{"formula": "cubic ZrO2(110)/GeSe(100) interface", "xc": "r²SCAN+rVV10 with HSE06 band edges", "valence band offset ΔE_v (positive if lower in GeSe) [eV]": -2.99, "conduction band offset ΔE_c (positive if lower in GeSe) [eV]": 0.68}